First-principles data

InAlS3 in Cm, sheet, 2 layers / MACE-MPA-0+D3(BJ) (machine-learned potential) / energy of cleavage: 0.3 J/m^2
In2SeS in Cm, sheet, 1 layer / PBE+D3(BJ) / energy of cleavage: 0.3 J/m^2
HfSeTe in P3m1, sheet, 2 layers / r2SCAN+D3(BJ) / energy of cleavage: 0.3 J/m^2
Sb2Te3 in Pnma, sheet, 2 layers / PBE+D3(BJ) / energy of cleavage: 0.5 J/m^2
monoclinic Ge2 S1 Se1 in P21/m, freestanding sheet, 2 layers / rev-vdW-DF2 / energy of cleavage: 0.5 J/m^2
rhombohedral tantalum(IV) sulfide in R-3m, freestanding sheet, 1 layer / rev-vdW-DF2 / energy of cleavage: 0.4 J/m^2
γ-InSe in R3m, sheet, 1 layer / SevenNet-0+D3(BJ) (machine-learned potential) / energy of cleavage: 0.3 J/m^2
α-tin(II) selenide in Pnma, freestanding sheet, 3 layers / rev-vdW-DF2 / energy of cleavage: 0.5 J/m^2
rhombohedral Hf1 Se6 Zr2 in R-3, freestanding sheet, 2 layers / PET-OMat-S+D3(BJ) (machine-learned potential) / energy of cleavage: 0.5 J/m^2
monoclinic Ga4 Se3 Te1 in P2/m, freestanding sheet, 2 layers / PBE+D3(BJ) / energy of cleavage: 0.3 J/m^2
monoclinic yttrium(III) chloride in C2/m, freestanding sheet, 2 layers / vdW-DF-cx / energy of cleavage: 0.2 J/m^2
tetragonal Cu1 S2 Sn1 in P4mm, freestanding sheet, 3 layers / rev-vdW-DF2 (remark: doubtful) / energy of cleavage: 0.7 J/m^2
monoclinic Mo1 Se1 Te1 in C2/m, freestanding sheet, 1 layer / DFT (LDA) / energy of cleavage: 0.2 J/m^2
rhombohedral Ga1 In1 Se2 in R3m, freestanding sheet, 3 layers / PET-OMat-S+D3(BJ) (machine-learned potential) / energy of cleavage: 0.3 J/m^2
monoclinic Co1 Fe1 O4 in P2/m, freestanding sheet, 2 layers / PBE+D3(BJ) / energy of cleavage: 0.3 J/m^2
monoclinic Hf1 Pt1 S1 Se3 in Pm, freestanding sheet, 2 layers / MACE-MPA-0+D3(BJ) (machine-learned potential) / energy of cleavage: 0.6 J/m^2